Calculated properties

compound; symmetry; functional; energy above hull [meV/atom]; cohesive energy [eV/atom]; density [g/cm³]; formation energy with spin-orbit coupling [eV/atom]
tetragonal K2TaPN4; I-4, #82; r2SCAN; 0.0; 4.98; 4.52; -0.958